DFT results

| Crystal | Symmetry | Functional | Total spin moment [μB per formula unit] |
|---|---|---|---|
| Na3Zn2SbO6 | C2/m | HSE06 | 0.00 |